Simulation summary

At the r2SCAN+rVV10 level, orthorhombic In2Se3 (Imm2, #44) shows a Pugh's ratio B/G of 1.98, a longitudinal sound velocity vL of 3.02 km s⁻¹, a transverse acoustic velocity of 1.66 km s⁻¹, a Debye sound velocity vD of 1.85 km s⁻¹, a θD of 179 K and a minimum phonon thermal conductivity of 0.37 W m⁻¹ K⁻¹.

According to r2SCAN+D3(BJ), trigonal MoNbSSe3 (P3m1, #156) (remark: without LO-TO splitting) has a highest optical phonon frequency at Γ of 421 1/cm.

According to r2SCAN + SOC, alpha″-Fe8N has an orbital moment per N atom (M ∥ c) of -0.002 μ_B.

According to PET-OMat-S (machine-learned potential), trigonal BeHg2Te3 (P-3m1, #164) has a volume of 26 Å³/atom.

According to r2SCAN meta-GGA, triclinic Cu6OF11 (P1, #1) has an elastic constant C44 of 13.2 GPa, an elastic constant C55 of 26.7 GPa, an elastic constant C66 of 38.7 GPa, an elastic constant C14 of 0.0 GPa, an elastic constant C15 of -8.8 GPa and an elastic constant C16 of -10.2 GPa.

At the DFT (PBEsol) level, monoclinic HfGaZnN3 (Cc, #9) shows an incompressibility of 163 GPa.

According to r2SCAN+U+rVV10, rhombohedral V3SnBr8 (R-3m, #166) has a density of states effective mass for electrons of 9.4 m₀, an effective density of states in the conduction band at 300 K of 7.2e+20 per cm³, a spacing of the two lowest conduction bands in the spin channel of the CBM of 0.00 eV, a hole density-of-states effective mass of 15 m₀, an effective density of states for holes at T = 300 K of 1.4e+21 per cm³ and a splitting between the top valence band and the next same-spin band of 0.41 eV.

At the r2SCAN+rVV10 level, RbMgCl3 (Pm-3m) shows a self-trapping energy of the hole polaron of 0.74 eV and a single-particle level of the hole polaron measured from the VBM of 2.55 eV.

At the r2SCAN meta-GGA level, a monoclinic YP3O9(100) slab (P21/m, #11) (top layer O, then 5 O) shows an O surface-atom displacement along the outward normal, referenced to the slab center of -0.10 Å.

At the r2SCAN+U level, orthorhombic AlMnCa2O5 (Ima2, #46) shows a R at λ = 450 nm of 7 %, a R at λ = 550 nm of 13 %, a R at λ = 633 nm of 12 % and a R at λ = 650 nm of 12 %.

At the r2SCAN shifted to the HSE06 gap level, Na5ReN4 (Pmmn) shows a refractive index along the a axis at 589 nm of 2.13, a b-axis refractive index at 589 nm of 2.18 and an index of refraction along c at a wavelength of 589 nm of 2.08.

According to r2SCAN meta-GGA, tetragonal GaCo5Mn4 (P4/mmm, #123) has a ΔEf of -0.1 eV/atom.

At the PET-OMat-S (machine-learned potential) level, trigonal Al6YBN8 (P3m1, #156) shows a second-order elastic constant C11 of -173.7 GPa, a second-order elastic constant C12 of 596.7 GPa, a second-order elastic constant C13 of 93.39 GPa, a second-order elastic constant C33 of 365.1 GPa and a second-order elastic constant C44 of -110.6 GPa.

At the r2SCAN meta-GGA level, m-Al13Co4 (C2/m, #12) (remark: metallic, and in good metals electrons carry most of the heat) shows a Pugh's ratio B/G of 1.79, a longitudinal sound velocity vL of 7.50 km s⁻¹, a transverse acoustic velocity of 4.24 km s⁻¹, a Debye sound velocity vD of 4.72 km s⁻¹, a θD of 583 K and a minimum phonon thermal conductivity of 1.5 W m⁻¹ K⁻¹.

At the r2SCAN meta-GGA level, rhombohedral U3CeRb2O12 (R-3m, #166) shows a distance to the convex hull of 65 meV/atom, a cohesive energy Ec of 6.26 eV/atom, a crystal density of 5.69 g/cc and a SOC-corrected formation energy of -3.191 eV/atom.

At the r2SCAN meta-GGA level, orthorhombic SnCa7N6 (Ibam, #72) (600 K) shows a lattice thermal conductivity κL of an individual 100 nm crystallite along the a axis of 1.6 W m⁻¹ K⁻¹, a lattice thermal conductivity along the b axis within a single 100 nm grain of 1.8 W m⁻¹ K⁻¹ and an intragranular κ_lat along the c axis (grain size 100 nm) of 1.5 W m⁻¹ K⁻¹.